## Eu2Ni3 in P-3m1
SevenNet-l3i5 (machine-learned potential) results
remark: doubtful: it relaxed to a cell whose proportions differ from the given one's by over 8%
unit cell volume: 126.6 Å³
number of formula units Z: 1
volume per atom: 25.32 Å³

## rock-salt caesium chloride
r2SCAN results
unit cell volume: 343.9 Å³
number of atoms in the cell: 8

## LuGa3O6 in Pbca
r2SCAN results
unit cell volume: 942.4 Å³
number of atoms in the cell: 80

## In6AlPAs6 in Cm
r2SCAN results
unit cell volume: 760.5 Å³
number of atoms in the cell: 28

## Cs3Au3As2 in Cmcm
r2SCAN results
unit cell volume (32 atoms): 1127 Å³
volume per atom: 35.23 Å³

## LaCu3Si in I4mm
r2SCAN results
unit cell volume (Z = 2): 170.9 Å³
volume per atom: 17.09 Å³

## Hf3Ni2Ga in P4/mmm
HISS results
unit cell volume (Z = 1): 100.0 Å³
volume per atom: 16.67 Å³

## zinc-blende SnSi
MACE-MPA-0 (machine-learned potential) results
unit cell volume (8 atoms): 218.3 Å³

## Sn3Ge2Pb in I-4m2
rev-vdW-DF2 results
unit cell volume (Z = 2): 403.9 Å³
volume per atom: 33.66 Å³

## CsNaSr6Nb16O32 in Pm
r2SCAN results
unit cell volume: 776.7 Å³
number of formula units Z: 1
volume per atom: 13.87 Å³

## Ga3PAsSb in P3m1
PET-OMat-S (machine-learned potential) results
unit cell volume: 148.9 Å³
number of atoms in the cell: 6
volume per atom: 24.82 Å³

## Be2CdSe3 in Cc
PBEsol results
unit cell volume (Z = 4): 481.3 Å³

## ZrSiC2 in P4/mmm
PBEsol results
unit cell volume: 44.58 Å³
number of formula units Z: 1

## Os3Ir2ZnSi4 in R-3m
r2SCAN results
unit cell volume (hexagonal axes): 385.5 Å³
number of atoms in the cell: 30
volume per atom: 12.85 Å³

## Ba2SrTi3O9 in P4/mmm
PBE results
unit cell volume: 193.5 Å³
number of formula units Z: 1

## hcp osmium
LAK results
unit cell volume (2 atoms): 28.54 Å³

## VO (vanadium(II) oxide) in R3m
r2SCAN+U results
unit cell volume (hexagonal axes, 54 atoms): 545.4 Å³

## zinc-blende cadmium(II) selenide
SCAN results
unit cell volume: 229.6 Å³
number of formula units Z: 4
volume per atom: 28.70 Å³

## MgAgAs-type hafnium nickel stannide
PBE results
unit cell volume (Z = 4): 229.6 Å³

## Mo2CoNi2Si4 in P3m1
PET-OMat-S (machine-learned potential) results
unit cell volume (9 atoms): 126.7 Å³

## Sb2S3 (diantimony trisulfide) in P21/m
PBEsol results
unit cell volume (10 atoms): 244.1 Å³

## CsRb3F4 in Pm-3m
PET-OMAD-S (machine-learned potential) results
unit cell volume: 186.4 Å³
number of atoms in the cell: 8

## BrI in F-43m
rev-vdW-DF2 results
unit cell volume: 396.5 Å³
number of formula units Z: 4

## BaSrNCl in R3m
PBEsol results
unit cell volume (hexagonal axes): 293.7 Å³
number of formula units Z: 3
volume per atom: 24.47 Å³

## Pd3Ge in Pnma
PBEsol results
unit cell volume: 234.9 Å³
number of atoms in the cell: 16

## Ge3CO8 in C2
PBEsol results
unit cell volume (Z = 2): 294.6 Å³
volume per atom: 12.28 Å³

## Hf3Al2B4 in R32
HISS results
unit cell volume (hexagonal axes, 27 atoms): 331.1 Å³
volume per atom: 12.26 Å³

## ScGaF6 in Fm-3m
r2SCAN results
unit cell volume (32 atoms): 472.5 Å³

## Ba3CaHf2Se8 in P-3m1
HSE06 results
unit cell volume: 470.2 Å³
number of formula units Z: 1

## Mg2In2IBr3Cl2 in Fmmm
HSE06 results
unit cell volume: 1179 Å³
number of formula units Z: 4

## CdSiAsN in I212121
r2SCAN results
unit cell volume (16 atoms): 281.4 Å³

## Mg6Zn2BN in P4/mmm
PET-OMat-S (machine-learned potential) results
unit cell volume: 173.3 Å³
number of atoms in the cell: 10
volume per atom: 17.33 Å³